{"formula": "ZrRhPt6", "sg": "P4/mmm", "xc": "r2SCAN", "N_4d(EF) of Zr in states/(eV·Zr atom)": 0.19, "N_4d(EF) of Rh in states/(eV·Rh atom)": 1.80, "N_5d(EF) of Pt in states/(eV·Pt atom)": 0.78}
{"formula": "SrCo2In9", "sg": "P6/mmm", "xc": "r2SCAN", "N_4d(EF) of Sr in states/(eV·Sr atom)": 0.18, "N_3d(EF) of Co in states/(eV·Co atom)": 0.42, "N_5s(EF) of In in states/(eV·In atom)": 0.031, "N_5p(EF) of In in states/(eV·In atom)": 0.12}
{"formula": "SrNiRhAs2", "sg": "P4/nmm", "xc": "r2SCAN", "N_4d(EF) of Sr in states/(eV·Sr atom)": 0.40, "N_3d(EF) of Ni in states/(eV·Ni atom)": 0.67, "N_4d(EF) of Rh in states/(eV·Rh atom)": 1.05, "N_4s(EF) of As in states/(eV·As atom)": 0.060, "N_4p(EF) of As in states/(eV·As atom)": 0.48}
{"formula": "V6CoGe", "sg": "Pm-3", "xc": "r2SCAN", "N_3d(EF) of V in states/(eV·V atom)": 1.35, "N_3d(EF) of Co in states/(eV·Co atom)": 0.72, "N_4s(EF) of Ge in states/(eV·Ge atom)": 0.029, "N_4p(EF) of Ge in states/(eV·Ge atom)": 0.17}
{"formula": "MnPt₄Al₃", "sg": "R3̄m, no. 166", "xc": "r2SCAN", "N_3d(EF) of Mn in states/(eV·Mn atom)": 0.26, "N_5d(EF) of Pt in states/(eV·Pt atom)": 0.22, "N_3p(EF) of Al in states/(eV·Al atom)": 0.21}
{"formula": "TaMnSi", "sg": "Amm2, no. 38", "xc": "r2SCAN", "N_5d(EF) of Ta in states/(eV·Ta atom)": 0.55, "N_3d(EF) of Mn in states/(eV·Mn atom)": 0.74, "N_3p(EF) of Si in states/(eV·Si atom)": 0.12}
{"formula": "Hf₃Co₂Ru", "sg": "P4/mmm, no. 123", "xc": "r2SCAN", "N_5d(EF) of Hf in states/(eV·Hf atom)": 0.40, "N_3d(EF) of Co in states/(eV·Co atom)": 0.14, "N_4d(EF) of Ru in states/(eV·Ru atom)": 0.20}
{"formula": "AgGa₈", "sg": "I4/mmm, no. 139", "xc": "r2SCAN", "N_4d(EF) of Ag in states/(eV·Ag atom)": 0.062, "N_4s(EF) of Ga in states/(eV·Ga atom)": 0.13, "N_4p(EF) of Ga in states/(eV·Ga atom)": 0.24}